Formula; Symmetry; Method; Result
Ni₄ZrP₂; P4₂/mnm, tetragonal; r2SCAN meta-GGA; bulk modulus B 212 GPa
YTeO₄F; C2/m, monoclinic; r2SCAN meta-GGA; "Y 4d electron count per atom (filled states) 1.0; barycentre of the filled part of the Y 4d band referenced to the valence band edge Ev -2.44 eV; Te 5s electron count per atom (filled states) 0.6; barycentre of the filled part of the Te 5s band referenced to the valence band edge Ev -7.92 eV; Te 5p electron count per atom (filled states) 1.3; barycentre of the filled part of the Te 5p band referenced to the valence band edge Ev -3.93 eV"
RhS₂O₆F₂; P1̄, triclinic; r2SCAN+rVV10; average volume per atom 13.3 Å³ per atom
Cu2CdSiTe2Se2; Fmm2; r2SCAN meta-GGA; "1D RMS atomic displacement (Cd, 0 K) 4.7 pm; 1D RMS atomic displacement (Cd, 300 K) 13.6 pm; 1D RMS atomic displacement (Te, 0 K) 3.9 pm; 1D RMS atomic displacement (Te, 300 K) 10.6 pm"